DFT results

ScCuSe2 [P21/m, no. 11], temperature: 300
functional: PET-MAD, anharmonic (SCPH), on a structure that the potential relaxed and DFT didn't
anharmonicity score at 300 K for classical nuclei from SCPH with an ML potential: 0.29